First-principles data

Compound  Symmetry  System  Method  Remark  Result
BaIn₂O₄  P2₁/c, monoclinic  In-on-Ba antisite, site 4e at 0.25 0.74 0.31, in the growth that favours it most  r²SCAN with HSE06 band edges  further charges may be stable  formation energy with Fermi level at valence band top (charge +1) -1.94 eV
Pb₂(SO₄)F₂  C2/c, monoclinic  H interstitial defect, in the growth that favours it most  r²SCAN with HSE06 band edges  -  formation energy with Fermi level at valence band top (charge +1) -1.31 eV; formation energy with Fermi level at valence band top (charge -1) 5.04 eV
Sr₆Pd₅O₁₅  C2, monoclinic  O vacancy defect, site 4c at 0.14 0.85 0.85, in equilibrium with the phases into which the crystal would decompose  r²SCAN with HSE06 band edges  -  formation energy with Fermi level at valence band top (charge 0) 0.54 eV; formation energy with Fermi level at valence band top (charge -1) 2.26 eV
ZnAu₂F₈  P2₁/c, monoclinic  F vacancy defect, site 4e at 0.07 0.1 0.19, in the growth that favours it most  r²SCAN with HSE06 band edges  further charges may be stable  formation energy with Fermi level at valence band top (charge +1) -0.50 eV; formation energy with Fermi level at valence band top (charge 0) 1.02 eV; formation energy with Fermi level at valence band top (charge -1) 4.82 eV
Sc2GeSe4  Fd-3m  F on Se's site, in the growth that favours it most  r²SCAN+rVV10 with HSE06 band edges  -  formation energy with Fermi level at valence band top (charge +1) 0.65 eV; formation energy with Fermi level at valence band top (charge 0) 1.87 eV
chalcopyrite CdSiAs₂  -  interstitial Si, in the growth that favours it most  r²SCAN with HSE06 band edges  -  formation energy with Fermi level at valence band top (charge +4) 2.76 eV; formation energy with Fermi level at valence band top (charge +3) 2.50 eV; formation energy with Fermi level at valence band top (charge +2) 2.34 eV; formation energy with Fermi level at valence band top (charge +1) 2.69 eV; formation energy with Fermi level at valence band top (charge 0) 3.42 eV; formation energy with Fermi level at valence band top (charge -1) 4.93 eV
BiInSe₃  R3m, rhombohedral  Sn replacing In, in the growth that favours it most  r²SCAN+rVV10 with HSE06 band edges  -  formation energy with Fermi level at valence band top (charge +1) -0.41 eV; formation energy with Fermi level at valence band top (charge 0) 0.36 eV; formation energy with Fermi level at valence band top (charge -1) 1.17 eV
β-ZnC₂O₄  -  Cl replacing O, site 4e at 0.2 0.2 0.82, in the growth that favours it most  r²SCAN with HSE06 band edges  -  formation energy with Fermi level at valence band top (charge 0) 2.84 eV; formation energy with Fermi level at valence band top (charge -1) 7.21 eV
rhombohedral SbI₃  R3̄, rhombohedral  Sn replacing Sb, in equilibrium with the phases into which the crystal would decompose  r²SCAN+rVV10 with HSE06 band edges  -  formation energy with Fermi level at valence band top (charge +1) -0.12 eV; formation energy with Fermi level at valence band top (charge 0) 0.42 eV; formation energy with Fermi level at valence band top (charge -1) 1.33 eV
TlCuThSe₃  Cmcm, orthorhombic  Nb replacing Th, in the growth that favours it most  r²SCAN+rVV10 with HSE06 band edges  -  formation energy with Fermi level at valence band top (charge +1) 0.12 eV; formation energy with Fermi level at valence band top (charge 0) 1.02 eV; formation energy with Fermi level at valence band top (charge -1) 2.29 eV; formation energy with Fermi level at valence band top (charge -2) 4.19 eV; formation energy with Fermi level at valence band top (charge -3) 6.76 eV
K₂AgSbS₄  Pnn2, orthorhombic  F replacing S, site 4c at 0.04 0.8 0.32, in the growth that favours it most  r²SCAN+rVV10 with HSE06 band edges  -  formation energy with Fermi level at valence band top (charge +1) 0.50 eV; formation energy with Fermi level at valence band top (charge 0) 1.39 eV; formation energy with Fermi level at valence band top (charge -1) 2.01 eV
BiSiSe₃  R3̄, rhombohedral  Cl replacing Se, in the growth that favours it most  r²SCAN+rVV10 with HSE06 band edges  -  formation energy with Fermi level at valence band top (charge +1) 0.16 eV; formation energy with Fermi level at valence band top (charge -1) 1.64 eV